First-principles data

[HSE06+D3] dhcp La (space group P63/mmc): elastic tensor component C33 = 58.0 GPa, elastic tensor component C44 = 15.1 GPa, elastic tensor component C66 = 15.7 GPa
[HSE06] Nb3MoC4 (space group I4/mmm): elastic tensor component C33 = 727.6 GPa, elastic tensor component C44 = 184.0 GPa, Poisson's ratio νH in the Hill approximation = 0.237, longitudinal sound velocity vl (polycrystalline) = 8.805 km/s, isotropic aggregate VS = 5.170 km/s, Debye temperature from elastic wave velocities = 771.9 K